First-principles data

formula & symmetry & method & remark & M_tot [μB per formula unit] \\
\hline
rhombohedral CoAlCrBSe₆ & R3, No. 146 & r2SCAN+rVV10 & the magnetic order is undecided & 1.70 \\
monoclinic TlNbOBr₄ & C2, No. 5 & r2SCAN+rVV10 & - & 0.00 \\
trigonal PbMgTeO₆ & P3̄1c, No. 163 & DFT-r2SCAN & - & 0.00 \\
orthorhombic RbSnBr₃ & Pnma, No. 62 & DFT-r2SCAN & - & 0.00 \\
LaSF & P4/nmm & r2SCAN+rVV10 & - & 0.00 \\
B2 GdZn & - & DFT-r2SCAN & - & 7.7 \\
trigonal Re₂Co₃Zn & P3̄m1, No. 164 & BLYP & another spin order may be lower & 4.27 \\
Ag2Nb13S24 & P3m1 & DFT-r2SCAN & - & 0.00 \\
CsGaSe₂-mC64 & C2/c, No. 15 & r2SCAN+rVV10 & - & 0.00 \\
trigonal BaPb₂F₆ & P3̄1m, No. 162 & DFT-r2SCAN & - & 0.00 \\
monoclinic Ac₂GaN₃ & C2/c, No. 15 & r2SCAN+rVV10 & - & 0.00 \\
tetragonal CsCuO & I4/mmm, No. 139 & DFT-r2SCAN & - & 0.00 \\
tetragonal ZnMnP & P4/nmm, No. 129 & DFT-PBEsol & doubtful: it relaxed to a cell whose proportions differ from the given one's by over 8%; other calculations of this phase find no net moment & 0.61 \\
tetragonal La₂SnSb₂Te₃ & P4/nmm, No. 129 & DFT-PBEsol & - & 0.00 \\
L21 Co₂TiSn & - & rVV10 & - & 2.0 \\
triclinic C₁₀H₈Cl₂CuI₂N₂ & P1̄, No. 2 & HSEsol & other calculations of this phase find no net moment & 1.0 \\
triclinic C₁₄H₃₂B₂MnO₁₈ & P1̄, No. 2 & r2SCAN+rVV10 & - & 5.00 \\
tetragonal NaLa₅Si₁₂O₂N₂₀ & P4, No. 75 & DFT-HSE06 & - & 0.00 \\
RbNpV2O8 & C2/m & r2SCAN+U & - & 2.00 \\
tetragonal CoCu₃AgCd₃ & P4mm, No. 99 & DFT-r2SCAN & not the ground state & 1.83 \\
orthorhombic HfZrCu₂Ga₂ & Pmc2₁, No. 26 & DFT-r2SCAN & the magnetic order is undecided & 0.46 \\
monoclinic CrPTe₃ & C2/m, No. 12 & r2SCAN+rVV10 & - & 2.84 \\
monoclinic VSnTaS₆ & Cm, No. 8 & vdW-DF-cx & another spin order may be lower & 1.69 \\
B2 ReAl & - & DFT-r2SCAN & - & 0.00 \\